[GGA-PBE] GeHf₃Si₂N₈ [Pm]: cell volume V = 198.4 Å³, number of formula units Z = 1, volume per atom = 14.17 Å³
[r2SCAN+U] SrCu₂O₂ [I4₁/amd]: cell volume V = 290.4 Å³, number of atoms in the cell = 20